First-principles data

Formula; Space group; Theory; Result
ScZnGa; Imm2; DFT (r2SCAN); "distance to the convex hull 43 meV/atom; atomization energy per atom 3.35 eV per atom; D(EF) 0.45 per eV per atom; band-structure Sommerfeld coefficient γ_band 3.15 mJ/(mol K²); density ρ 5.76 g/cm^3"
Ag₃Bi₂GeTe₆; C2/m; r2SCAN+rVV10; "distance to the convex hull 39 meV/atom; atomization energy per atom 2.93 eV per atom; D(EF) 0.27 per eV per atom; band-structure Sommerfeld coefficient γ_band 7.6 mJ/(mol K²); density ρ 7.90 g/cm^3; ΔHf (incl. SOC) -0.095 eV per atom"
SrRhAg; Imma; DFT (r2SCAN); "distance to the convex hull 49 meV/atom; atomization energy per atom 3.60 eV per atom; D(EF) 0.71 per eV per atom; band-structure Sommerfeld coefficient γ_band 5.04 mJ/(mol K²); density ρ 7.93 g/cm^3"
BaSrAu₂As₂; P3̄m1; r2SCAN+rVV10; "distance to the convex hull 0.0 meV/atom; atomization energy per atom 4.05 eV per atom; D(EF) 0.03 per eV per atom; band-structure Sommerfeld coefficient γ_band 0.48 mJ/(mol K²); density ρ 8.30 g/cm^3; ΔHf (incl. SOC) -1.070 eV per atom"
YCo₄Al; P6̄m2; DFT (r2SCAN); "distance to the convex hull 76 meV/atom; atomization energy per atom 4.63 eV per atom; D(EF) 0.60 per eV per atom; band-structure Sommerfeld coefficient γ_band 8.52 mJ/(mol K²); density ρ 6.83 g/cm^3"
Ba₃Rh; C2/m; r2SCAN+rVV10; "distance to the convex hull 0.0 meV/atom; atomization energy per atom 3.32 eV per atom; D(EF) 0.78 per eV per atom; band-structure Sommerfeld coefficient γ_band 7.32 mJ/(mol K²); density ρ 4.49 g/cm^3"
Y₂Au₃Al₄Si₂; Cmmm; DFT (r2SCAN); "distance to the convex hull 0.0 meV/atom; atomization energy per atom 4.56 eV per atom; D(EF) 0.29 per eV per atom; band-structure Sommerfeld coefficient γ_band 7.6 mJ/(mol K²); density ρ 7.41 g/cm^3; ΔHf (incl. SOC) -0.762 eV per atom"
LaMgCu₁₀; Pmmm; DFT (r2SCAN); "distance to the convex hull 37 meV/atom; atomization energy per atom 3.80 eV per atom; D(EF) 0.39 per eV per atom; band-structure Sommerfeld coefficient γ_band 11.2 mJ/(mol K²); density ρ 7.61 g/cm^3"
Li4ZnAl3; P-4m2; DFT (r2SCAN); "distance to the convex hull 0.0 meV/atom; atomization energy per atom 2.55 eV per atom; D(EF) 0.17 per eV per atom; band-structure Sommerfeld coefficient γ_band 3.20 mJ/(mol K²); density ρ 2.37 g/cm^3"
La₂MgCoBi; P4/mmm; r2SCAN+rVV10; "distance to the convex hull 104 meV/atom; atomization energy per atom 4.04 eV per atom; D(EF) 0.44 per eV per atom; band-structure Sommerfeld coefficient γ_band 5.20 mJ/(mol K²); density ρ 7.11 g/cm^3; ΔHf (incl. SOC) -0.469 eV per atom"
BaGa2Sn6; P4/mmm; DFT (r2SCAN); "distance to the convex hull 164 meV/atom; atomization energy per atom 3.12 eV per atom; D(EF) 0.45 per eV per atom; band-structure Sommerfeld coefficient γ_band 9.63 mJ/(mol K²); density ρ 6.71 g/cm^3; ΔHf (incl. SOC) -0.090 eV per atom"
Rb₂Ir₃S₆; C2/m; DFT (r2SCAN); "distance to the convex hull 5 meV/atom; atomization energy per atom 4.45 eV per atom; D(EF) 0.60 per eV per atom; band-structure Sommerfeld coefficient γ_band 15.6 mJ/(mol K²); density ρ 6.23 g/cm^3; ΔHf (incl. SOC) -0.772 eV per atom"
Ca₆Zn₅Al; Cmmm; DFT (r2SCAN); "distance to the convex hull 33 meV/atom; atomization energy per atom 2.18 eV per atom; D(EF) 0.60 per eV per atom; band-structure Sommerfeld coefficient γ_band 17.2 mJ/(mol K²); density ρ 3.34 g/cm^3"
Pt₃CuB; R3̄m; DFT (r2SCAN); "distance to the convex hull 14 meV/atom; atomization energy per atom 5.66 eV per atom; D(EF) 0.48 per eV per atom; band-structure Sommerfeld coefficient γ_band 5.65 mJ/(mol K²); density ρ 15.84 g/cm^3; ΔHf (incl. SOC) -0.207 eV per atom"
Cr₂Ni₃Pt₃; Pmmm; DFT (r2SCAN); "distance to the convex hull 79 meV/atom; atomization energy per atom 4.95 eV per atom; D(EF) 1.13 per eV per atom; band-structure Sommerfeld coefficient γ_band 21.28 mJ/(mol K²); density ρ 13.73 g/cm^3; ΔHf (incl. SOC) -0.199 eV per atom"
Ca₂La₂Rh₃; R3̄m; DFT (r2SCAN); "distance to the convex hull 62 meV/atom; atomization energy per atom 4.60 eV per atom; D(EF) 0.46 per eV per atom; band-structure Sommerfeld coefficient γ_band 7.56 mJ/(mol K²); density ρ 6.50 g/cm^3"
LaYAg₂Pb₂; P3m1; DFT (r2SCAN); "distance to the convex hull 2 meV/atom; atomization energy per atom 3.81 eV per atom; D(EF) 0.12 per eV per atom; band-structure Sommerfeld coefficient γ_band 1.62 mJ/(mol K²); density ρ 9.05 g/cm^3; ΔHf (incl. SOC) -0.579 eV per atom"
TiVMn; Imma; DFT (r2SCAN); "distance to the convex hull 12 meV/atom; atomization energy per atom 4.33 eV per atom; D(EF) 0.41 per eV per atom; band-structure Sommerfeld coefficient γ_band 2.91 mJ/(mol K²); density ρ 5.92 g/cm^3"
Pd₂InF₈; C2/m; r2SCAN+rVV10; "distance to the convex hull 85 meV/atom; atomization energy per atom 3.58 eV per atom; D(EF) 0.11 per eV per atom; band-structure Sommerfeld coefficient γ_band 2.8 mJ/(mol K²); density ρ 5.46 g/cm^3"
Y₃Rh₇P₄; C2/m; DFT (r2SCAN); "distance to the convex hull 10 meV/atom; atomization energy per atom 5.74 eV per atom; D(EF) 0.59 per eV per atom; band-structure Sommerfeld coefficient γ_band 19.3 mJ/(mol K²); density ρ 8.39 g/cm^3"
Sn3Sb; C222; r2SCAN+rVV10; "distance to the convex hull 83 meV/atom; atomization energy per atom 3.22 eV per atom; D(EF) 0.52 per eV per atom; band-structure Sommerfeld coefficient γ_band 4.88 mJ/(mol K²); density ρ 7.20 g/cm^3; ΔHf (incl. SOC) 0.078 eV per atom"
La₃YBi₄; Cmmm; r2SCAN+rVV10; "distance to the convex hull 11 meV/atom; atomization energy per atom 4.66 eV per atom; D(EF) 0.09 per eV per atom; band-structure Sommerfeld coefficient γ_band 1.76 mJ/(mol K²); density ρ 7.94 g/cm^3; ΔHf (incl. SOC) -1.242 eV per atom"
Mg₃Cu₂Ga₉; Immm; DFT (r2SCAN); "distance to the convex hull 48 meV/atom; atomization energy per atom 2.84 eV per atom; D(EF) 0.27 per eV per atom; band-structure Sommerfeld coefficient γ_band 9.1 mJ/(mol K²); density ρ 5.84 g/cm^3"
Ag₄Zn₂Al₅; C2/m; DFT (r2SCAN); "distance to the convex hull 32 meV/atom; atomization energy per atom 2.95 eV per atom; D(EF) 0.19 per eV per atom; band-structure Sommerfeld coefficient γ_band 5.1 mJ/(mol K²); density ρ 6.38 g/cm^3"